DFT results

According to LAK, Al3Ni2Rh [P-3m1] has a unit cell volume of 76.14 Å³ and a number of formula units Z of 1.